First-principles data

Formula, Space group, Method, Result
In5NAs3Sb, #8, DFT (PBEsol), cell volume 521.1 Å³; number of formula units Z 2; volume per atom 26.05 Å³
CsDyBeTe3, Cmcm, r2SCAN+rVV10, cell volume 832.1 Å³; number of formula units Z 4
Cs2Bi2SnS6, C2/m, r2SCAN+rVV10, cell volume 677.2 Å³; number of atoms in the cell 22
VMn3N, #221, SevenNet-l3i5 (machine-learned potential), cell volume (5 atoms) 50.84 Å³
WMnFeGa, P-42m, MACE-MPA-0 (machine-learned potential), cell volume 209.2 Å³; number of atoms in the cell 16; volume per atom 13.08 Å³
MgLaNi2Bi2, #164, hybrid DFT (HSE06), cell volume (6 atoms) 128.1 Å³; volume per atom 21.35 Å³
RbMgHF2, Pmma, r2SCAN+rVV10, cell volume 133.2 Å³; number of formula units Z 2
β-quartz GeO2, #180, DFT (PBE), cell volume (Z = 3) 151.5 Å³